Computed values

KRbLaYTe4 (P2/m), +1.6% biaxial strain in the (001) plane
functional: SOGGA
total energy per atom referenced to zero strain: 2.927 meV atom⁻¹
average in-plane stress (tensile positive): 0.806 GPa

B8 BaO, +2.4% strain along the [1-100] axis, no transverse cell relaxation
functional: WC
total energy per atom referenced to zero strain: 4.138 meV atom⁻¹
uniaxial stress (+ tensile, − compressive): 2.665 GPa

AlIn4As4Sb (#160), +2.25% shear deformation between [1-100] and [11-20]
functional: PET-MAD-S 1.6+D3(BJ) (machine-learned potential)
total energy per atom referenced to zero strain: 1.131 meV atom⁻¹
shear component of the stress tensor: 0.593 GPa

ZnCdSe2 (#115), -1% isotropic strain within the (001) plane
functional: SevenNet-l3i5 (machine-learned potential)
total energy per atom referenced to zero strain: 0.818 meV atom⁻¹
average in-plane stress (tensile positive): -0.493 GPa

Ni2RuCdC (#123), +4.5% uniaxial deformation along [100]
functional: MACE-MPA-0 (machine-learned potential)
total energy per atom referenced to zero strain: 11.44 meV atom⁻¹
uniaxial stress (+ tensile, − compressive): 6.426 GPa

In3GaN2Sb2 (#6), -1.2% uniaxial deformation along [001]
functional: r2SCAN
total energy per atom referenced to zero strain: 0.695 meV atom⁻¹
uniaxial stress (+ tensile, − compressive): -0.835 GPa

ZnMg3O4 (#65), +3.6% isotropic strain within the (001) plane
functional: PBEsol
total energy per atom referenced to zero strain: 24.83 meV atom⁻¹
average in-plane stress (tensile positive): 11.64 GPa

Mo2Cr2C3 (C2/m), +1.5% uniaxial strain along [010], other dimensions held
functional: SevenNet-l3i5 (machine-learned potential)
total energy per atom referenced to zero strain: 1.920 meV atom⁻¹
uniaxial stress (+ tensile, − compressive): 3.741 GPa